Computed values

AgMnO3 [Im-3]
functional: r2SCAN+U
Ag 4d PDOS at EF (states/eV/Ag atom): 0.089
Mn 3d PDOS at EF (states/eV/Mn atom): 0.39
O 2p PDOS at EF (states/eV/O atom): 0.13

Cr₄RuIr [F4̄3m]
functional: r2SCAN
Cr 3d PDOS at EF (states/eV/Cr atom): 0.74
Ru 4d PDOS at EF (states/eV/Ru atom): 0.57
Ir 5d PDOS at EF (states/eV/Ir atom): 0.51